DFT results

With AM05, we obtain for VHfZrNbO8 (space group I-4) (remark: another spin order may be lower) a total magnetic moment of 2.00 μB/formula unit.
Calculations on LiYbW₂O₈ (space group P2/c) with DFT (r2SCAN) yield a net moment per formula unit of 1.00 μB.
With hybrid DFT (HSE06), we obtain for HfFe₄Pd (space group F4̄3m) a total spin moment of 10.39 μB/formula unit.
Calculations on K₄MgSi₂Se₂ (space group P4̄2m) with r2SCAN+rVV10 yield a total magnetic moment of 0.00 μB per formula unit.
Calculations on CdSnGeAsP (space group P1) with DFT (r2SCAN) yield a total magnetic moment of 0.00 μB/formula unit.
Calculations on Cs₂CrO₄ (space group Cmc2₁) with DFT (r2SCAN) yield a magnetic moment of 0.00 μB per formula unit.
Calculations on AlSb (space group Pa3̄) with r2SCAN+rVV10 yield a total magnetic moment of 0.00 μB/formula unit.
With DFT (r2SCAN), we obtain for Sc₄C₃ (space group I4̄3d) a net magnetic moment of 0.00 μB/formula unit.
With r2SCAN+U, we obtain for LiFeO₂ (space group Pmc2₁) a magnetic moment of 0.00 μB per formula unit.
Calculations on Sn2Ge2Te2SeS (space group Pmc21) with optB86b-vdW yield a total spin moment per formula unit of 0.00 μB.
Calculations on Hf3PdSb7 (space group Pmm2) with DFT (r2SCAN) yield a magnetic moment of 0.00 μB per formula unit.
Calculations on rhombohedral CsGeBr₃ (space group R3m) with r2SCAN+rVV10 yield a total spin moment per formula unit of 0.00 μB.
Calculations on SrHo2Te4 (space group P2/m) with r2SCAN+rVV10 (remark: 4f moments left out) yield a magnetic moment of 0.00 μB/formula unit.
With PBE0, we obtain for FeB-type MnB a total magnetic moment of 3.1 μB/formula unit.
Calculations on Rh₃Pd₂B₂ (space group C2/m) with DFT (r2SCAN) yield a net moment of 0.44 μB/formula unit.
With DFT (PBEsol), we obtain for PrMnSi (space group P4/nmm) (remark: other calculations of this phase find no net moment) a net moment per formula unit of 3.86 μB.